First-principles data

the erbium iron germanide ErFe9Ge2 (space group I41/amd) was studied in PBE, where its volume of the unit cell (48 atoms) equals 639.8 Å³.
Sr3Al (space group P4/mmm) was studied in r²SCAN, where its volume of the unit cell equals 172.7 Å³ and its number of atoms in the cell equals 4.
Al4As3P (space group P-43m) was studied in r²SCAN, where its volume of the unit cell equals 178.6 Å³, its number of formula units Z equals 1 and its volume per atom equals 22.32 Å³.
Within r²SCAN, the manganese chromium boride MnCrB8 (space group P2/m) is found to have a volume of the unit cell of 72.50 Å³ and a number of formula units Z of 1.
Within r²SCAN, the Re-Mn-Rh compound ReMnRh6 (space group P4/mmm) is found to have a volume of the unit cell of 110.8 Å³ and a number of formula units Z of 1.
SrCa11 (space group P6/mmm) was studied in r²SCAN, where its volume of the unit cell equals 535.1 Å³ and its number of formula units Z equals 1.
the Mo-Co-Pt compound Mo5Co3Pt2 (space group P4/mmm) was studied in MACE-MPA-0 (machine-learned potential), where its volume of the unit cell (10 atoms) equals 139.6 Å³.
Within LDA, iron platinum (space group R-3m) is found to have a volume of the unit cell (hexagonal axes, Z = 3) of 78.72 Å³ and a volume per atom of 13.12 Å³.
Within r²SCAN, the potassium lutetium mercury fluoride KLuHgF6 (space group P-6) is found to have a volume of the unit cell of 119.2 Å³ and a number of atoms in the cell of 9.
the gold gallium telluride AuGaTe2 (space group I-42d) was studied in HSE06+D3, where its volume of the unit cell (Z = 4) equals 457.6 Å³.
Ge1 Te6 Ti1 (space group C2/m) was studied in r2SCAN+rVV10, where its volume of the unit cell equals 953.0 Å³ and its number of atoms in the cell equals 32.
the Zn-Co-Ga compound ZnCo2Ga (space group Fm-3m) was studied in SOGGA, where its volume of the unit cell (16 atoms) equals 179.9 Å³.
the Ta-Ni compound TaNi3 (space group Pmmn) was studied in PBE, where its volume of the unit cell (8 atoms) equals 98.95 Å³.
the Hf-In compound Hf5In3 (space group Cmmm) was studied in r²SCAN, where its volume of the unit cell (Z = 2) equals 346.0 Å³ and its volume per atom equals 21.63 Å³.
Within r2SCAN+D3(BJ), the zirconium titanium selenide ZrTiSe4 (space group P2/m) is found to have a volume of the unit cell of 142.1 Å³, a number of formula units Z of 1 and a volume per atom of 23.68 Å³.
Within rev-vdW-DF2, LaBi2Te (space group Cmcm) is found to have a volume of the unit cell (Z = 4) of 535.2 Å³ and a volume per atom of 33.45 Å³.